{"formula": "NO2", "sg": "P21/m", "xc": "HSE06", "calculated energy band gap [eV]": 3.27}
{"formula": "B1 CaSe", "xc": "GW (G0W0@LDA)", "calculated energy band gap [eV]": 3.30, "measured": "band gap = 3.85 eV (NaCl structure, 2 K, indirect, X-Gamma)"}
{"formula": "LiAlGe", "sg": "F-43m", "xc": "r²SCAN", "calculated energy band gap [eV]": 0.30}
{"formula": "Y2O2(CO3)", "sg": "Cmcm", "xc": "r²SCAN+D4", "calculated energy band gap [eV]": 4.84}